Ru₈Ir (I4/mmm)
functional: SevenNet-l3i5 (machine-learned potential)
volume of the conventional unit cell: 252.3 Å³
number of formula units Z: 2

Hg₂ZnSTe₂ (P3m1)
functional: SG4
unit-cell volume: 175.1 Å³
number of formula units Z: 1

Mg3Pt2Au (P4/mmm)
functional: DFT-HSE06
unit cell volume: 97.32 Å³
number of formula units Z: 1

Hf2RhZn3 (P4mm)
functional: DFT-PBEsol
cell volume V: 96.77 Å³
number of formula units Z: 1

IrMn (P4/mmm)
functional: PET-OMat-S (machine-learned potential)
unit cell volume (Z = 1): 26.60 Å³

Ga₂Ti₂N (C2/m)
functional: DFT-r2SCAN
volume of the conventional unit cell (90 atoms): 1194 Å³

KHgPS4 (I-4)
functional: AM05
cell volume (Z = 2): 425.3 Å³

TiNb5 (P-6m2)
functional: DFT-HSE06
conventional cell volume: 108.3 Å³
number of atoms in the cell: 6
volume per atom: 18.04 Å³

BiK₂O₃ (C2/m)
functional: DFT-r2SCAN
unit cell volume: 413.3 Å³
number of atoms in the cell: 24

C₂H₆Zn (P2₁/c)
functional: HSE06+D3
volume of the conventional unit cell (Z = 4): 359.5 Å³
volume per atom: 9.986 Å³

Zr₆CN₅ (C2/m)
functional: DFT-r2SCAN
unit cell volume (Z = 2): 293.8 Å³

Cd₇Pd₃ (Im3̄m)
functional: DFT-r2SCAN
unit-cell volume: 839.5 Å³
number of atoms in the cell: 40
volume per atom: 20.99 Å³

MnHf₁₀Sb₅ (I422)
functional: DFT-r2SCAN
unit cell volume: 672.6 Å³
number of formula units Z: 2

BiBaNa (F4̄3m)
functional: DFT-PBEsol
cell volume (Z = 4): 500.3 Å³

BaAgSF (P4/nmm)
functional: DFT-HSE06
unit-cell volume (Z = 2): 169.9 Å³

TlIr₅ (Cmmm)
functional: BLYP
cell volume: 199.9 Å³
number of atoms in the cell: 12
volume per atom: 16.66 Å³

Ag₂ThBa₂Se₅ (C2/m)
functional: r2SCAN+D3(BJ)
conventional cell volume: 570.4 Å³
number of formula units Z: 2

CsAsF₆ (R3̄)
functional: CHGNet 0.3.0 (machine-learned potential)
conventional cell volume (hexagonal axes): 462.0 Å³
number of formula units Z: 3

AsTe2 (P-3m1)
functional: r2SCAN+D4
volume of the unit cell: 82.77 Å³
number of atoms in the cell: 3
volume per atom: 27.59 Å³

CoNi3PbGe (P3m1)
functional: MACE-MPA-0 (machine-learned potential)
volume of the conventional unit cell (6 atoms): 84.24 Å³

SnZrHfN (P6̄m2)
functional: r2SCAN-L
conventional cell volume: 136.3 Å³
number of atoms in the cell: 8

Ca2Bi10O17 (P1)
functional: r2SCAN+rVV10
unit cell volume (Z = 1): 483.7 Å³
volume per atom: 16.68 Å³

NbTa₂CN₂ (Ama2)
functional: r2SCAN+rVV10
unit-cell volume: 278.4 Å³
number of formula units Z: 4

HfO2 (Pca21)
functional: PET-MAD-S 1.6 (machine-learned potential)
volume of the unit cell (12 atoms): 133.7 Å³